According to r2SCAN+U+rVV10, K₂PbMnBr₆ (R3̄) has an electron density of states mass of 2.1 m_e, an effective density of conduction states at 300 K of 7.6e+19 per cm³, a distance to the next conduction band of its spin of 0.17 eV, a hole mass of 2.6 m_e, a hole density of states mass of 3.1 m_e and an effective density of valence states at 300 K of 1.3e+20 per cm³.

At the HSE06+SOC level, holes in rhombohedral GeTe shows a Seebeck coefficient at 900 K (doping 1e+19 per cm³) of 391 μV/K, a Seebeck coefficient at 900 K (doping 1e+20 per cm³) of 242 μV/K and a Seebeck coefficient at 900 K (doping 1e+21 per cm³) of 97 μV/K.

According to r2SCAN+U, litidionite (KNaCuSi₄O₁₀) has an energy above hull of 0.0 meV/atom and a density of 2.91 g/cm³. In the lab, KNaCuSi4O10 (P-1) shows a density of 2.75 g/cm³ (litidionite, measured specific gravity).

According to r2SCAN, amorphous SiO2/HfO2 with an oxide layer of 50% Dy and 50% Ga (remark: a learned potential made the glass) has a threshold shift of -0.204 V, an added thickness of 2.28 Å and an energy per cation from its crystalline oxide of 0.061 eV.

At the r2SCAN level, Sc3As2 (P4/m) shows a Curie Weiss temperature of 121 K.

At the PET-MAD-S 1.6 (machine-learned potential) level, BeHg4S3Te2 (R3m) shows a lowest optical phonon at the zone centre (negative if imaginary) of 17.68 cm⁻¹.

At the r2SCAN with HSE06 band edges level, a Mg_Sc center in ScInS₂ (R3̄m) (in the growth environment that most promotes this defect) shows a formation energy with Fermi level in mid gap of 0.26 eV.

At the r2SCAN level, SrAg₈Zn₄ (I4/mmm) shows a resistivity times mean free path along worst axis of 12.6 ×10⁻¹⁶ Ω m².

According to r2SCAN, BaSr₄Ca₈ (C2/m) has a bulk modulus of 14 GPa.

According to r2SCAN, Ba3C6F5 (P3m1) has a least plasma energy over polarisations of 0.03 eV, a ratio of the second-greatest to the greatest of the three principal plasma energies of 1, a share of sunlight that a flat surface absorbs of 58 %, a transmittance of daylight through a film 10 nm thick of 99 %, a plasmonic quality −ε1/ε2 at 633 nm of 0.84 and a reflectance at 633 nm of 54 %.

According to PBEsol, MgZn3Hg2S2Se4 (Cm) has a mean electron mass of 0.07 m_e.

According to r2SCAN, Mg₆Ga₁₂Sn (R3̄) has a states at the Fermi level of 0.37 per eV per atom.

According to PBEsol+DMFT, Co₃Si (Cmcm) has a largest lasting moment of a d shell in the paramagnet of 0.800 μB, a largest instantaneous moment of a d shell of 1.581 μB and a mass enhancement of the quasiparticles of 1.945.

According to r2SCAN, Cr₂MoVN₄ (P6̄m2) (P6̄m2 atomic arrangement with 18% mixed pairs) has a lattice constant a of 2.764 Å, a lattice constant c of 10.50 Å, a density of 7.333 g/cm³ and a mean distance to the nearest neighbour of 2.054 Å.

At the r2SCAN level, LaNiCu₂Zn (Imm2) shows a reflectance (450 nm) of 58 %, a reflectance (550 nm) of 59 %, a reflectance (633 nm) of 60 % and a reflectance (650 nm) of 61 %.

According to r2SCAN, VFeBeGa (F4̄3m) has a colour CIELAB (L*) of 78, a colour CIELAB (a*) of -1, a colour CIELAB (b*) of 1 and a colour CIELAB (C*) of 2.

At the r2SCAN level, P on Si's site next to a vacancy of Si in HfSiO4 (I41/amd) (remark: P_Si–v_Si(-5) has rearranged away from the named sites; P_Si–v_Si(-5) may not be converged; P_Si–v_Si can rearrange into a lower defect) shows a metastable transition level above valence band (-4/-5) of 4.69 eV.

At the r2SCAN+rVV10 level, C₅H₈CuO₅ (P2₁/c) shows a field gradient Vzz (Cu) of -14.4 ×10²¹ V/m², a field gradient's asymmetry (Cu) of 0.47, a quadrupole coupling size (Cu) of 76.6 MHz and a highest NQR line (Cu) of 39.7 MHz.

According to r2SCAN+rVV10, Cs₂SiBr₆ (Fm3̄m) has a volume of 32.7 Å³/atom.

At the r2SCAN+rVV10 and r2SCAN level, RbErS₂ (R3̄m) shows an electron Frohlich coupling of 1.92, an electron polaron binding of 68 meV, an electron polaron mass of 0.78 m_e, a hole Frohlich coupling of 2.30, a hole polaron binding of 82 meV and a hole polaron mass of 1.3 m_e.

According to r2SCAN+U, Mn2O(BO3) (P21/c) has a hole mass (at 17° from a) of 3.8 m_e and a hole mass (at 17° from the normal to the ab plane) of 7.8 m_e.

At the r2SCAN+SOC level, K₃Hg₂CdF₉ (P3̄m1) shows a valence spin splitting of 0.00 meV, a valence spin splitting coefficient α of 0.00 eV Å, a conduction spin splitting of 0.00 meV and a conduction spin splitting coefficient α of 0.00 eV Å.

At the r2SCAN level, Nd₂ReC₂ (Pnma) shows a resistivity times mean free path along worst axis of 40.2 ×10⁻¹⁶ Ω m².

At the r2SCAN+rVV10 level, the BiTaO₄(010) [Pnna]/Ta₃N₅(001) [Cmcm] interface, lattice match 2 shows a work of separation of 1.49 J/m², a shortest distance across of 1.97 Å and an interface dipole of -0.934 eV.

According to r2SCAN+rVV10, Li₃Rh₄AgCd₄Sn₄ (P4̄3m) has a shear modulus of 36 GPa and a Young's modulus of 98 GPa.

At the r2SCAN level, Ti₄InBi (Cmmm) shows a mean Bader basin volume (Ti) of 15.0 Å³, a mean Bader basin volume (In) of 25.1 Å³ and a mean Bader basin volume (Bi) of 28.6 Å³.

At the r2SCAN level, Ag₂Br₂F (Pnma) shows a colour CIELAB (L*) of 53, a colour CIELAB (a*) of 9, a colour CIELAB (b*) of 44 and a colour CIELAB (C*) of 45.

According to r2SCAN, GeSiO₄ (I4̄) has a density of 2.99 g/cm³, an energy above competing phases of 50 meV/atom and a cohesive energy of 5.69 eV/atom.

According to r2SCAN+rVV10, Sc2V3Sb4 (P21/m) has a volume of 21.5 Å³/atom.

According to r2SCAN, Ti8PdAu3 (P4/mmm) has a states at the Fermi level per eV per atom of its element (Ti 3d) of 0.55, a states at the Fermi level per eV per atom of its element (Pd 4d) of 0.30 and a states at the Fermi level per eV per atom of its element (Au 5d) of 0.085.

According to r2SCAN+U, beta-CrPO₄ (Cmcm) (at a temperature of 600 K) has a cubic forces at classical thermal displacements percent of harmonic of 17, a four phonon percent of heat carrying phonons scattering of 6 and a tunnelling percent of conductivity of 3.

At the r2SCAN+rVV10 with HSE06 band edges level, a v_Ga center in Ga₂TeS₄ (I4/m) (in the growth environment that most promotes this defect) (remark: further charges may be stable) shows a formation energy with Fermi level in mid gap of -0.07 eV.